| formula | symmetry | system | theory | remark | result |
|---|---|---|---|---|---|
| Ti2Al3C4 | P63/mmc | - | r2SCAN | - | density 3.86 g/cm³; energy above competing phases 34 meV/atom; cohesive energy 6.14 eV/atom; states at Fermi level 0.14 per eV per atom |
| In₂CdMg₃Gd₂La | Amm2 | - | r2SCAN | - | electrons per atom (filled shells, In 5p) 2.9; band centre from the Fermi level (filled shells, In 5p) -1.37 eV |
| C₁₀H₁₄LiN₅O₃ | P-1 | - | r²SCAN+rVV10 | - | mean Bader basin volume (Li) 3.2 Å³; mean Bader basin volume (C) 8.8 Å³; mean Bader basin volume (O) 13.0 Å³; mean Bader basin volume (N) 17.4 Å³; mean Bader basin volume (H) 6.9 Å³ |
| Sn₃MgBa₃ | C2/m | - | r2SCAN | - | states at Fermi level with spin-orbit coupling 0.16 per eV per atom |
| In₂AuPd₂ | Cmc2₁ | - | r2SCAN | - | interband ε2 (3 eV) 9.7; interband ε2 (5 eV) 5.9 |
| SrCaS2 | P4/mmm | -1.5% biaxial strain in the (001) plane | r2SCAN | - | strain normal to the (001) plane 0.499 % |
| C2H6Se6 | P21/c | - | LDA | - | electron effective mass 1.29 m_e |
| CdDyCsTe₃ | Cmcm | at 300 kelvin | r²SCAN+rVV10 | - | median speed (heat carriers along the worst direction) 0.70 km/s; median lifetime (heat carriers along the worst direction) 15 ps |
| MgSn2Cl6 | C2/m | - | r2SCAN | doubtful: it includes the strain energy of another functional's geometry | formation energy -1.45 eV/atom |
| AuCaSb | P6₃/mmc | - | r2SCAN | - | states at the Fermi level per eV per atom of its element (Ca 3d) 0.027; states at the Fermi level per eV per atom of its element (Au 5d) 0.010; states at the Fermi level per eV per atom of its element (Sb 5s) 0.010; states at the Fermi level per eV per atom of its element (Sb 5p) 0.030 |
| ordered TiPtGe₀.₅Si₀.₅ | R3m | - | SevenNet-0 (machine-learned potential) | - | lowest optical phonon at the zone centre (negative if imaginary) 42.95 cm⁻¹ |
| V₄NbZr | F-43m | in the TaNbV₄ lattice | PBEsol | - | density of states within about 0.2 eV of the Fermi level 1.564 states/eV per atom; Drude plasma energy (mean over directions) 3.931 eV; resistivity times mean free path, ρλ (mean over directions) 8.391 10⁻¹⁶ Ω m² |
| ordered YMg₀.₅Zn₁.₅Ga₂ | P-4m2 | - | r2SCAN | - | plasma frequency 4.33 eV; rms Fermi velocity 7.62 ×10⁵ m/s; resistivity times mean free path 21.7 ×10⁻¹⁶ Ω m²; lowest plasma frequency 3.09 eV; highest plasma frequency 4.84 eV; resistivity times mean free path along best axis 18.5 ×10⁻¹⁶ Ω m² |
| Ta5Nb2 | I4/mmm | (101) surface, 9.7 Å film | r2SCAN | - | density of states within about 0.2 eV of the Fermi level 1.005 states/eV per atom |
| AlCuV | I4mm | neutral vanadium antisite on the Al site, 27-atom host supercell | HSE12 | - | density of states within about 0.4 eV of the Fermi level 0.372 states/eV per atom |
| ordered MgIn₀.₅Al₁.₅O₄ | C2/m | neutral missing O atom (VO) (next to 1 Al), 28-atom host supercell | HSE06 | - | theoretical widest gap near the Fermi level 3.438 eV; theoretical gap between filled and empty levels 3.438 eV |
| PdV₅ | Cmmm | - | SevenNet-l3i5 (machine-learned potential) | - | bulk modulus 175 GPa |
| ordered Ga₀.₅Al₀.₅Se₀.₅S₀.₅ | P-3m1 | neutral missing Ga atom (VGa), 32-atom host supercell | MVS | doubtful: the moment doesn't fit the electron count, so bands are partly filled on this k-mesh | net spin moment of the cell 0.868 μB; largest spin moment on one atom 0.155 μB |
| Sr₆SeS₅ | C2/m | - | r²SCAN+rVV10 | - | rms displacement at 298 K (S, a) 0.093 Å; rms displacement at 298 K (S, b) 0.093 Å; rms displacement at 298 K (S, c) 0.093 Å |
| Tm₂Te₄O₁₁ | C2/c | - | r2SCAN | - | electrons per atom (filled shells, O 2p) 5.0; band centre from the valence band top (filled shells, O 2p) -2.70 eV |
| CdSnPbSe₃ | P2₁/m | - | SOGGA | - | volume 27.6 Å³/atom |
| KCa₄B₃O₉ | Ama2 | Ba on the K site (BaK) | r²SCAN with HSE06 band edges | - | transition level above valence band (-2/-3) 6.44 eV; transition level below conduction band (-2/-3) 0.04 eV |
| F-43m AlP(110) on F-43m CuCl(110) | - | - | r²SCAN+rVV10 | - | work of separation 1.33 J/m²; shortest distance across 2.16 Å; interface dipole 0.48 eV |
| Co₂LaBP | I4mm | - | r2SCAN | - | volume 14.5 Å³/atom |
| gasparite-(Ce) (cerium arsenate) | - | - | r²SCAN+U | - | energy above hull 6 meV/atom; density 5.66 g/cm³ |
| RbAg2AsS4 | I-42m | - | r²SCAN+rVV10 | - | quadrupole coupling size (S) 34.4 MHz; highest NQR line (S) 18.0 MHz |
| Al₄AsS₃ | I4/mmm | - | SevenNet-0 (machine-learned potential) | - | lowest optical phonon at the zone centre (negative if imaginary) -161.9 cm⁻¹ |
| IrNi₂La | R3m | - | r2SCAN | - | mean Bader basin volume (La) 22.7 Å³; mean Bader basin volume (Ni) 15.2 Å³; mean Bader basin volume (Ir) 22.4 Å³ |
| CsHgS₂O₈ | P-3 | - | r2SCAN | - | volume 16.6 Å³/atom |
| C₂Cl₄N₃P | Cmcm | - | GW (G0W0@HSE06) | - | theoretical smallest direct gap 6.540 eV |
| orthorhombic YF₃(010) contacted by tetragonal TiAlN₂(110) [rock salt (100)] | - | - | r²SCAN+rVV10 with HSE06 band edges | this method failed a lab check: a barrier's change between two metals on one substrate | electron barrier 1.95 eV; hole barrier 8.37 eV |
| FeU2S5 | C2/c | - | r2SCAN | - | mean phonon frequency (Fe) 134 cm-1; mean phonon frequency (U) 90 cm-1; mean phonon frequency (S) 232 cm-1 |